Calculations on Ag2BiXeF11 (No. 15) with a study of an altermagnet's splitting in HSE06 (with r²SCAN+rVV10's k-mesh correction) (remark: from a coarse k-mesh) yield a mean altermagnetic spin-splitting energy calculated with the HSE06 hybrid functional of 0.162 eV.
Calculations on GaV2O4 (No. 119) with DFT-HSE06 yield a mean altermagnetic spin-splitting energy calculated with the HSE06 hybrid functional of 0.128 eV.